First-principles data

* AlBaF6 [Fm-3m, cubic]: DFT (r2SCAN) volume 21.2 Å³ per atom
* Al2GeMn3 [Cmmm, orthorhombic]: r²SCAN+DMFT at 600 K with a fixed double counting magnetic ions' share of the states at the poorer edge of the gap by DMFT, taken as 0 if there is no gap or a wide band sets it 0.00 %, mean lasting moment of the Mn atoms by DMFT 2.37 μB
* Ga3Rh4Sc [R-3m, rhombohedral]: DFT (r2SCAN) bulk modulus 195 GPa
* BaCaO6Sn2 [P4/mmm, tetragonal]: hybrid DFT (HSE06) theoretical band gap 2.97 eV
* In2Si2Y5 [Cmce, orthorhombic]: DFT (r2SCAN) colour CIELAB (L*) 74, colour CIELAB (a*) 0.00, colour CIELAB (b*) 5, colour CIELAB (C*) 5
* B2GaRu2 [I4/mmm, tetragonal]: DFT (r2SCAN) states at the Fermi level per eV per atom of its element (Ru 4d) 0.74, states at the Fermi level per eV per atom of its element (Ga 4s) 0.011, states at the Fermi level per eV per atom of its element (Ga 4p) 0.10, states at the Fermi level per eV per atom of its element (B 2p) 0.11
* Ga3LaPd [I-4m2, tetragonal]: DFT (r2SCAN) interband ε2 (3 eV) 11, interband ε2 (5 eV) 8.7
* OS4Sr5 [I4, tetragonal]: r²SCAN+rVV10 and r²SCAN (remark: signs depend on the cell's orientation) piezoelectric strain coefficient (d14) -0.3 pC/N, piezoelectric strain coefficient (d15) 0.1 pC/N, piezoelectric strain coefficient (d31) -1.0 pC/N, piezoelectric strain coefficient (d33) 5.4 pC/N
* BiGeRbS4 [P21/c, monoclinic]: r²SCAN+rVV10 distance to the next valence band 0.00 eV
* Ca2GeS8SnSr4 [C2/m, monoclinic]: DFT (r2SCAN) energy of formation -1.87 eV per atom
* 4Hb-S2Ta [P63/mmc, hexagonal], -3% [1-100] uniaxial strain: r²SCAN+D3(BJ) lattice constant c 23.90 Å, density 7.192 g/cm³, mean distance to the nearest neighbour 2.442 Å, shortest distance from S to its first shell of neighbours 2.442 Å, longest distance from S to its first shell of neighbours 2.472 Å, mean transverse strain 0.668 % [measured: unstrained S2Ta (4Hb, P63/mmc): a = 3.332, c = 23.62 Å; unstrained S2Ta (hexagonal): density 6.86 g/cm³ (298 K)]
* B4Ca2CoRh4 [Fmmm, orthorhombic]: DFT (r2SCAN) shear modulus 96.0 GPa, Young's modulus 242 GPa, Poisson ratio 0.26, density 6.93 g/cm³, hydrostatic bulk modulus 165 GPa, universal anisotropy index 0.32
* Bi2TiZr6 [P-62m, hexagonal], Hf substituting for Zr (HfZr) (14-fold site), 16.7% Hf doping: r²SCAN+SOC density of states within about 0.4 eV of the Fermi level 0.716 states/eV per atom
* CaMg [Pm-3m, cubic]: DFT (r2SCAN) theoretical band gap 0.00 eV
* AgAuCl4 [C2/c, monoclinic], O substituting for Cl (OCl), 8f (0.12, 0.02, 0.41): r²SCAN+rVV10 with HSE06 band edges unpaired electrons (charge +1) 0.00, unpaired electrons (charge 0) 1, unpaired electrons (charge -1) 0.00
* IrLa2Te [R3m, rhombohedral]: r²SCAN+rVV10 elastic constant (C11) 98.2 GPa, elastic constant (C12) 48.2 GPa, elastic constant (C13) 51.1 GPa, elastic constant (C33) 123 GPa, elastic constant (C44) 24.2 GPa, elastic constant (C14) -2.8 GPa